With AFQMC on the volume (with the RPA's size correction), we obtain for Al2W3N6 (space group P6322) an AFQMC bulk modulus of 277 GPa, an AFQMC atomic volume of 9.66 A^3/atom and an AFQMC volume correction of -0.4 %.